Computed values

| Formula | Space group | System | Functional | Remark | Result |
|---|---|---|---|---|---|
| GdFeGe₂ | Cmcm | - | DFT-PBEsol | - | lowest optical phonon at the zone centre (negative if imaginary) -101.8 cm⁻¹ |
| CaZrI₆ | C2/c | - | r2SCAN+rVV10 | - | formation energy -1.4 eV per atom |
| CsZn₂BO₃Cl₂ | R32 | neutral cesium-site vacancy, periodic cell with 36 atoms | r2SCAN+rVV10 | - | net spin moment of the cell 0.985 μB; largest spin moment on one atom 0.052 μB |
| Sr₂AgMg | Amm2 | - | vdW-DF | - | formation energy -0.3 eV per atom |
| Ti₂WGe₆ | C222 | - | DFT (r2SCAN) | - | shear modulus 114 GPa; Young's modulus 271 GPa; Poisson ratio 0.19; density 8.54 g/cm³; hydrostatic bulk modulus 145 GPa; universal anisotropy index 0.10 |
| ordered RhNiAs₀.₅P₀.₅ | P4mm | - | DFT (r2SCAN) | - | bulk modulus 219 GPa |
| Nb₄GaB | P4/mcc | - | DFT (r2SCAN) | - | quadrupole coupling size (Ga) 24.0 MHz; highest NQR line (Ga) 12.0 MHz; field gradient Vzz (B) 1.22 ×10²¹ V/m²; field gradient's asymmetry (B) 0.00; quadrupole coupling size (B) 1.19 MHz; highest NQR line (B) 0.596 MHz |
| LaNbN₂ (102) surface | P4/nmm | - | DFT (r2SCAN) | perhaps lowered by a distortion | surface energy 1.0 J/m² |
| Ca₈Bi₅At | I-4 | - | r2SCAN+rVV10 | - | energy above hull 0.0 meV/atom; density 5.81 g/cm³; formation energy with spin-orbit coupling -1.100 eV/atom |
| cubic CsPbCl3 | Pm-3m | - | r2SCAN shifted to the HSE06 gap + spin-orbit coupling | - | direct absorption at 589 nm 2.7 per μm; efficiency of an ideal solar cell 0.5 μm thick by direct absorption 27.9 % |
| Ca₂MgCr₂O₈·2H₂O | P-1 | - | r2SCAN+U | - | nearest neighbours (O–H) 1.00 Å; nearest neighbours (Cr–O) 1.66 Å; nearest neighbours (Mg–O) 2.03 Å; nearest neighbours (Ca–O) 2.35 Å |
| Fr₂PbO₃ | Cmcm | - | hybrid DFT (HSE06) | - | computed band gap 2.6 eV |